Computed values

compound, space group, theory, average interband ε₂ between 800 and 2500 nm
Rh6Be5As, Cmmm, r²SCAN, 16